Compound, Symmetry, System, Functional, Remark, Electron effective mass [m_e]
MnCs2ICl6, I4/mmm, -, r2SCAN+U+rVV10, -, 0.39
CdSiN2, I-42d, -, TM, -, 0.31
reidite (zirconium silicate), -, (110)-plane biaxial strain: -0.75%, r²SCAN, doubtful, 3.79
MnTiF6, Fm-3m, -, r2SCAN+U, -, 26.00
Tl3Sc2UTe6 (thallium scandium uranium telluride), C2/m, -, r2SCAN+rVV10, -, 1.00
ZrSeS, P3m1, -, r2SCAN+rVV10, -, 0.68
AgRhS2 (silver rhodium sulfide), P63/mmc, -, r²SCAN, -, 0.32
Cs2PdS2 (cesium palladium sulfide), Immm, -, WC, doubtful, 1.11
Li3YS3 (lithium yttrium sulfide), R-3, -, r²SCAN, -, 1.30
Eu2CN2Br2, C2/m, -, r²SCAN, -, 1.30
LiAuH2 (lithium gold hydride), R-3m, -, rVV10, -, 0.09
TaSn2Sc3Ca3O14, P321, pressure: 3 GPa, r²SCAN, -, 0.58
GaNbO4 (gallium niobate), I41md, -, r²SCAN, -, 1.16
YBr4 (yttrium bromide), C2/m, -, r2SCAN+rVV10, -, 1.80
ThRb2I5Cl, I4mm, -, r2SCAN+rVV10, -, 1.60
Sn4TeS7, P3m1, +1.5% biaxial strain in the (0001) plane, r2SCAN+D3(BJ), -, 0.45